Computed values

* Ag2AsS2 (#12): r2SCAN DOS at the Fermi level 0.13 per eV per atom
* BaLaZnRuO6 (#82): r2SCAN electron mass m* in the basal (ab) plane 4.9 m₀, c-axis electron effective mass 3.1 m₀
* BaPd2Sb2 (P4/nmm): r2SCAN formation energy -0.9 eV atom⁻¹
* BaSbSe2F (#2): r²SCAN+rVV10 elastic constant C11 70.7 GPa, elastic constant C12 10.1 GPa, elastic constant C13 18.1 GPa, elastic constant C22 54.5 GPa, elastic constant C23 18.7 GPa, elastic constant C33 37.4 GPa